Computed values

InGa₄AlN₆ in P3, -1.5% uniaxial strain along [0001], other dimensions held
functional: GGA-PBEsol
onset of strong absorption (10 per μm): 3.480 eV
reflectance at 589 nm: 21.64 %
refractive index at 589 nm: 2.712
extinction coefficient at 589 nm: 0.252
refractive index at 193 nm: 2.654
extinction coefficient at 193 nm: 1.402

ordered Rb₀.₅K₀.₅O in Aem2, 1 + 1 superlattice
functional: mBEEF
onset of strong absorption (10 per μm): 3.683 eV
reflectance at 589 nm: 5.882 %
refractive index at 589 nm: 1.640
extinction coefficient at 589 nm: 0.000
refractive index at 193 nm: 1.826
extinction coefficient at 193 nm: 0.234

Cs2Ca2PAs in P4mm
functional: GGA-PBEsol
onset of strong absorption (10 per μm): 2.155 eV
reflectance at 589 nm: 31.35 %
refractive index at 589 nm: 3.499
extinction coefficient at 589 nm: 0.384
refractive index at 193 nm: 1.066
extinction coefficient at 193 nm: 1.116

Ag₂SiTeSe₂ in Cmc2₁
functional: r²SCAN
onset of strong absorption (10 per μm): 1.982 eV
reflectance at 589 nm: 31.87 %
refractive index at 589 nm: 3.428
extinction coefficient at 589 nm: 0.721
refractive index at 193 nm: 1.946
extinction coefficient at 193 nm: 1.671